Computed values

HfTi2Nb3CN5 (Cm) was studied in MACE-MPA-0 (machine-learned potential), where its volume of the conventional unit cell equals 257.8 Å³ and its number of atoms in the cell equals 24. Zr2MnGeSi3 (Cmcm) was studied in DFT (PBE), where its cell volume V (Z = 4) equals 461.4 Å³. SnGeTe2 (Cm) was studied in MACE-MPA-0 (machine-learned potential), where its cell volume equals 246.9 Å³, its number of formula units Z equals 2 and its volume per atom equals 30.87 Å³. Within r2SCAN meta-GGA, chalcopyrite ZnGeP2 (I-42d) is found to have a conventional cell volume of 318.2 Å³ and a number of atoms in the cell of 16. MnSnVO6 (P2/c) was studied in r2SCAN+U+rVV10, where its unit-cell volume equals 377.6 Å³ and its number of atoms in the cell equals 36. Within r2SCAN meta-GGA, PbNbNO2 (P4/mmm) is found to have a conventional cell volume of 66.92 Å³ and a number of atoms in the cell of 5. Within r2SCAN meta-GGA, ErCuO2 (R-3m) is found to have a unit cell volume (hexagonal axes, Z = 3) of 177.5 Å³. CdSnO2 (I4mm) was studied in PBE+D3(BJ), where its unit cell volume (8 atoms) equals 147.0 Å³ and its volume per atom equals 18.38 Å³. Within SevenNet-0 (machine-learned potential), Co2Sn3 (P-4c2) (remark: doubtful: it relaxed to a cell whose proportions differ from the given one's by over 8%) is found to have a volume of the unit cell of 363.3 Å³, a number of atoms in the cell of 20 and a volume per atom of 18.17 Å³. Within r2SCAN meta-GGA, Cs3RbKNaAs2 (P3m1) is found to have a unit cell volume of 331.7 Å³ and a number of atoms in the cell of 8. AlBO3 (C2/m) was studied in r2SCAN meta-GGA, where its unit cell volume equals 150.2 Å³ and its number of formula units Z equals 4. Within MACE-MPA-0 (machine-learned potential), LaIrSbO6 (P312) is found to have a unit cell volume (Z = 1) of 127.7 Å³. Within r2SCAN meta-GGA, Na3TmSb2 (Ia-3) is found to have a volume of the conventional unit cell (Z = 16) of 3028 Å³. Within PW91, Ni3Cu3Sn2 (R-3m) is found to have a conventional cell volume (hexagonal axes, 24 atoms) of 332.3 Å³. MgCdRh2N2 (P4/mmm) was studied in SG4, where its conventional cell volume equals 80.19 Å³ and its number of formula units Z equals 1. Within r2SCAN+rVV10, ordered AlSb0.8P0.2 (Pna2_1) is found to have a unit-cell volume (40 atoms) of 1086 Å³. CdAl4Sb2As2Se (Pm) was studied in DFT (PBEsol), where its volume of the conventional unit cell equals 526.9 Å³ and its number of atoms in the cell equals 20. Within PET-OMat-S (machine-learned potential), Mg2Cd2S2SeTe (Amm2) is found to have a unit cell volume (16 atoms) of 447.9 Å³ and a volume per atom of 27.99 Å³. Within r2SCAN meta-GGA, Li6CaPb2O6 (R-3) is found to have a unit cell volume (hexagonal axes) of 530.1 Å³ and a number of formula units Z of 3. Within r2SCAN+rVV10, SiO2 (C2/m) is found to have a volume of the conventional unit cell of 330.0 Å³, a number of formula units Z of 8 and a volume per atom of 13.75 Å³. Sr2AuN (R-3m) was studied in MACE-MPA-0 (machine-learned potential), where its volume of the conventional unit cell (hexagonal axes) equals 298.5 Å³ and its number of formula units Z equals 3. FeNi3S8 (R-3) was studied in DFT (PBEsol), where its unit cell volume (hexagonal axes, 36 atoms) equals 491.8 Å³ and its volume per atom equals 13.66 Å³. KScTe2 (R3m) was studied in r2SCAN meta-GGA, where its volume of the unit cell (hexagonal axes, 12 atoms) equals 393.4 Å³. Hf2TiSnO8 (Immm) was studied in DFT (PBEsol), where its unit cell volume (24 atoms) equals 284.0 Å³. Within DFT (PBEsol), Nb6IrPt (Pm-3) is found to have a conventional cell volume (Z = 1) of 134.0 Å³ and a volume per atom of 16.75 Å³. Within HSE06 hybrid DFT, Tl2Te (Fm-3m) is found to have a conventional cell volume of 492.2 Å³ and a number of atoms in the cell of 12. Zr6In2N (Fm-3m) was studied in WC, where its cell volume V equals 707.7 Å³ and its number of atoms in the cell equals 36. Sc2O2S (I4/mmm) was studied in DFT (PBE), where its unit cell volume (Z = 2) equals 142.3 Å³. Within DFT (PBEsol), Al3InP4 (Pm-3m) is found to have a unit cell volume of 137.5 Å³, a number of formula units Z of 1 and a volume per atom of 17.18 Å³. Within r2SCAN meta-GGA, Hf4ZrCN4 (Imm2) is found to have a unit cell volume (20 atoms) of 235.9 Å³. Al6P5As (Pmm2) was studied in PET-OMat-S (machine-learned potential), where its volume of the conventional unit cell (12 atoms) equals 255.5 Å³. Within PET-OMat-S (machine-learned potential), Zr2TiC3 (Immm) is found to have a volume of the unit cell (12 atoms) of 146.0 Å³.